Computed values

YbNi4Zn (F-43m) by MACE-MPA-0 (machine-learned potential) => frequency of the lowest Γ-point optical mode (negative values denote imaginary frequencies) 108.7 1/cm